crystal & symmetry & system & theory & result \\
\hline
SrFeB & P4/nmm & (100) surface, 7.4 Å film & r²SCAN & net spin moment 0.43 Bohr magnetons per atom \\
YPt$_{5}$Si$_{2}$ & Immm, no. 71 & - & r²SCAN & ⟨V$_{Bader}$⟩(Y) 14.8 Å^3; ⟨V$_{Bader}$⟩(Pt) 19.8 Å^3; ⟨V$_{Bader}$⟩(Si) 8.9 Å^3 \\
Nb$_{5}$Cu$_{4}$Si$_{4}$ & I4/m, no. 87 & point defect V$_\text{Cu}^{×}$, in the copper-rich limit & r²SCAN & E$_{f}$ (unrelaxed) 1.47 eV; change in total magnetic moment 0.0 μB \\
PrZnSbO & P4/nmm, no. 129 & - & r²SCAN & effective mass of electrons 0.19 m0 \\